formula & space group & theory & remark & result \\
\hline
B1 potassium fluoride & - & LDA & - & cell volume 138.4 Å³; number of atoms in the cell 8 \\
Al$_4$PN$_3$ & P$\bar{4}$3m, cubic & PET-OMat-S (machine-learned potential) & - & cell volume 102.8 Å³; number of atoms in the cell 8; volume per atom 12.85 Å³ \\
SiGe & C2/m, monoclinic & r²SCAN & - & cell volume 341.6 Å³; number of formula units Z 8 \\
scandium cadmium nitride Sc$_3$CdN & Pm$\bar{3}$m, cubic & PBE & - & cell volume (Z = 1) 89.45 Å³ \\
Y$_2$Sc$_2$In$_2$GaN$_7$ & Imm2, orthorhombic & PET-OMat-S (machine-learned potential) & - & cell volume 356.5 Å³; number of formula units Z 2 \\
Rb11La8Ta12O47(OH) & P1 & HSE06 & - & cell volume (80 atoms) 1502 Å³ \\
MgSnN2 & I-42d & r²SCAN & - & cell volume 223.0 Å³; number of atoms in the cell 16; volume per atom 13.94 Å³ \\
strontium titanium molybdenum oxide Sr$_3$Ti$_2$MoO$_9$ & C2/m, monoclinic & r²SCAN+U & - & cell volume (Z = 2) 368.7 Å³ \\
NaCoO$_2$ (sodium cobalt oxide) & Pmmn, orthorhombic & PET-OMat-S (machine-learned potential) & doubtful: it relaxed to a cell whose proportions differ from the given one's by over 8% & cell volume 84.90 Å³; number of formula units Z 2 \\
Li-Cu-Ga compound LiCu$_2$Ga & P6$_3$/mmc, hexagonal & r²SCAN & - & cell volume (8 atoms) 105.1 Å³; volume per atom 13.14 Å³ \\
Sc$_6$BiAs$_2$Se$_3$ & C2/m, monoclinic & BEEF-vdW & - & cell volume 527.5 Å³; number of atoms in the cell 24; volume per atom 21.98 Å³ \\
alpha-tin & Fd$\bar{3}$m, cubic & PBE & - & cell volume (8 atoms) 293.0 Å³ \\